{"formula": "ScFe3Rh4", "sg": "P4/mmm", "xc": "r²SCAN", "permittivity at 633 nm (ε1)": 7.7, "permittivity at 633 nm (ε2)": 35}
{"formula": "Ni6GaSi", "sg": "P4/mmm", "xc": "r²SCAN", "permittivity at 633 nm (ε1)": -14, "permittivity at 633 nm (ε2)": 27}